According to CHGNet 0.3.0 (machine-learned potential), wurtzite ZnS (space group No. 186) has a volume of the unit cell of 81.13 Å³, a number of formula units Z of 2 and a volume per atom of 20.28 Å³.